DFT results

[r2SCAN+rVV10] Ag2AuSbSe4 (I-4): formation energy from the elements = -0.05 eV per atom